First-principles data

Au₄Ca₂CuSi₃ (#115) was studied in r2SCAN, where its formation energy per atom equals -0.5 eV atom⁻¹.

CaSe₈Zr₄ (#166) was studied in r2SCAN+rVV10, where its formation energy per atom equals -1.7 eV atom⁻¹.

Within r2SCAN, B₉Cr₂P₁₃ (#156) is found to have a formation energy per atom of -0.4 eV atom⁻¹.

Within HSE06, AuCaCu₄ (#216) (remark: doubtful: it includes the strain energy of another functional's geometry) is found to have a formation energy per atom of -0.2 eV atom⁻¹.

Be3PbS4 (P-43m) was studied in PBEsol+D3(BJ), where its formation energy per atom equals -0.7 eV atom⁻¹.

F₆Fr₂GdK (#2) was studied in r2SCAN, where its formation energy per atom equals -3.5 eV atom⁻¹.

Within r2SCAN, Cu4ZnFeGe2S8 (Amm2) is found to have a formation energy per atom of -0.5 eV atom⁻¹.

Within HSE06, AlTaTi (#194) (remark: doubtful: it includes the strain energy of another functional's geometry) is found to have a formation energy per atom of -0.4 eV atom⁻¹.

Within r2SCAN, Fe6NiGaN2 (Fm-3m) is found to have a formation energy per atom of 0.0 eV atom⁻¹.

Fe₂Mo₃O₁₂ (iron(III) molybdate) (#60) was studied in r2SCAN+U+rVV10, where its formation energy per atom equals -1.8 eV atom⁻¹. In experiments on Fe2Mo3O12 (P21/c), the formation enthalpy is -702 kcal/mol (298 K).

Within r2SCAN+U+rVV10, AgVBr4 (C2/c) is found to have a formation energy per atom of -0.8 eV atom⁻¹.

Within PET-OMat (a learned potential that was trained on PBE), at its own relaxed structure and not DFT's, Rh₂Si (#62) is found to have a formation energy per atom of -0.7 eV atom⁻¹.

Within MACE-MPA-0 (machine-learned potential), KZrO3 (C2/m) is found to have a formation energy per atom of -2.6 eV atom⁻¹.

ordered Mg₀.₅Zn₀.₅Se (#156) was studied in r2SCAN, where its formation energy per atom equals -1.1 eV atom⁻¹.

Within r2SCAN, MnCuGe (F-43m) is found to have a formation energy per atom of -0.1 eV atom⁻¹.

Within r2SCAN, BaCdGaGe₂ (#119) is found to have a formation energy per atom of -0.4 eV atom⁻¹.

K₂S₇Sb₄ (#15) was studied in r2SCAN+rVV10, where its formation energy per atom equals -0.7 eV atom⁻¹.

Within r2SCAN+rVV10, Cd3In2Te6 (C2) is found to have a formation energy per atom of -0.5 eV atom⁻¹.

Within HSE06, Al₃BNi₈ (#89) is found to have a formation energy per atom of -0.2 eV atom⁻¹.

ZnGeO3 (Cmcm) was studied in MACE-MPA-0 (machine-learned potential), where its formation energy per atom equals -1.5 eV atom⁻¹.

LaPdGe2Si (I4mm) was studied in PET-OMat-S (machine-learned potential), where its formation energy per atom equals -0.7 eV atom⁻¹.

Ru₄V₅W (#123) was studied in r2SCAN+SOC (remark: doubtful: it includes the strain energy of another functional's geometry), where its formation energy per atom equals -0.3 eV atom⁻¹.

Co₃Zn₂₂ (#12) was studied in r2SCAN, where its formation energy per atom equals -0.1 eV atom⁻¹.

Within LDA, AsBr₂FSr₃ (#123) (remark: doubtful: it includes the strain energy of another functional's geometry) is found to have a formation energy per atom of -2.2 eV atom⁻¹.